Calculations on the point defect Mo_Te in 2H-molybdenum(IV) telluride (defect formation energy minimized over growth conditions) with r2SCAN+rVV10 with HSE06 band edges yield a formation energy at the VBM for charge state +2 of 4.30 eV, a formation energy at the VBM for charge state +1 of 3.57 eV, a formation energy at the VBM for charge state 0 of 4.08 eV, a formation energy at the VBM for charge state -1 of 4.74 eV and a formation energy at the VBM for charge state -2 of 6.17 eV.

With r2SCAN with HSE06 band edges, we obtain for the point defect Si_As in As1 Ca1 F1 Mg1 O4 [#15] (defect formation energy minimized over growth conditions) (remark: further charges may be stable) a formation energy at the VBM for charge state 0 of 1.88 eV and a formation energy at the VBM for charge state -1 of 3.44 eV.

Calculations on F on S's site in YAuS2 [R-3m] (in the growth that favours it most) with r2SCAN+rVV10 with HSE06 band edges yield a formation energy at the VBM for charge state +1 of 0.72 eV and a formation energy at the VBM for charge state -1 of 4.25 eV.

With r2SCAN with HSE06 band edges, we obtain for the point defect Cr_Li in As1 In1 Li4 O6 [#5] (under growth conditions most conducive to the defect, on the 2a site at (0, 0.67, 0)) a formation energy at the VBM for charge state +5 of -6.04 eV, a formation energy at the VBM for charge state +4 of -6.11 eV, a formation energy at the VBM for charge state +3 of -5.38 eV, a formation energy at the VBM for charge state +2 of -4.23 eV, a formation energy at the VBM for charge state +1 of -0.92 eV and a formation energy at the VBM for charge state 0 of 2.53 eV.